r2SCAN+SOC run on Pt3P2 (P-4m2) finished: volume of the conventional unit cell = 78.25 Å³, number of atoms in the cell = 5, volume per atom = 15.65 Å³
r2SCAN meta-GGA run on Y2(CN2)3 (R-3c) finished: cell volume (hexagonal axes, Z = 6) = 1072 Å³
r2SCAN meta-GGA run on orthorhombic Al2Se3O12 (Pbcn, No. 60) finished: cell volume V = 866.3 Å³, number of atoms in the cell = 68, volume per atom = 12.74 Å³
DFT (PBEsol) run on orthorhombic ZnCd3Te4 (Pmm2, No. 25) finished: unit cell volume = 259.9 Å³, number of formula units Z = 1
PET-OMat-S (machine-learned potential) run on CdHfSi2O7 (C2) finished: conventional cell volume (22 atoms) = 276.4 Å³
r2SCANh run on trigonal AlInAg2O4 (P-3m1, No. 164) finished: unit cell volume (8 atoms) = 101.9 Å³
r2SCAN+U run on monoclinic Mn2Ge2O7 (C2/m, No. 12) finished: volume of the conventional unit cell (Z = 2) = 257.6 Å³
r2SCAN meta-GGA run on rhombohedral PdIrRh2 (R-3m, No. 166) finished: conventional cell volume (hexagonal axes, Z = 6) = 339.1 Å³
r2SCAN meta-GGA run on orthorhombic Cu2AgPS4 (Pmn2_1, No. 31) finished: cell volume V = 295.5 Å³, number of formula units Z = 2
HSE06 hybrid DFT run on rhombohedral GeSn4S5 (R-3m, No. 166) finished: volume of the conventional unit cell (hexagonal axes) = 705.4 Å³, number of atoms in the cell = 30
rev-vdW-DF2 run on trigonal As2WTe3 (P-3m1, No. 164) finished: unit-cell volume (12 atoms) = 296.2 Å³
PBE+D3(BJ) run on monoclinic Pt2Sn2S7Se (Cm, No. 8) finished: unit-cell volume = 505.0 Å³, number of atoms in the cell = 24
PET-OMAD-S (machine-learned potential) run on orthorhombic Ga4NP2As (Pmm2, No. 25) finished: unit cell volume = 145.2 Å³, number of formula units Z = 1, volume per atom = 18.15 Å³
r2SCAN+U run on K5Ni2O4F (P4/nmm) finished: unit cell volume = 468.2 Å³, number of formula units Z = 2, volume per atom = 19.51 Å³
r2SCAN+rVV10 run on tetragonal Ni2ScB2C (I4/mmm, No. 139) finished: unit-cell volume = 119.3 Å³, number of atoms in the cell = 12, volume per atom = 9.939 Å³
DFT-LDA run on hexagonal SnGe (P6_3mc, No. 186) finished: volume of the conventional unit cell (4 atoms) = 110.9 Å³
DFT (PBEsol) run on PbZnS2 (P-4m2) finished: volume of the unit cell = 103.4 Å³, number of atoms in the cell = 4
DFT (PBE) run on trigonal LiBSe2 (P3m1, No. 156) finished: conventional cell volume (4 atoms) = 74.49 Å³
r2SCAN meta-GGA run on Rb2PtTeO5 (Cmcm) finished: volume of the unit cell (Z = 4) = 567.0 Å³, volume per atom = 15.75 Å³
r2SCAN meta-GGA run on tetragonal NbTa4Ge3 (I4/mcm, No. 140) finished: unit cell volume = 527.4 Å³, number of atoms in the cell = 32
DFT (PBE) run on tetragonal CaH2 (P4_2/mnm, No. 136) finished: cell volume V (6 atoms) = 92.01 Å³, volume per atom = 15.34 Å³
rev-vdW-DF2 run on trigonal Sn4Si4C5Ge3 (P3m1, No. 156) finished: volume of the unit cell = 271.0 Å³, number of atoms in the cell = 16
r2SCAN meta-GGA run on rhombohedral Sc2YS (R3m, No. 160) finished: unit cell volume (hexagonal axes) = 285.7 Å³, number of formula units Z = 3, volume per atom = 23.81 Å³
DFT (PBEsol) run on orthorhombic Hg3CdS4 (Pmm2, No. 25) finished: unit cell volume = 202.8 Å³, number of formula units Z = 1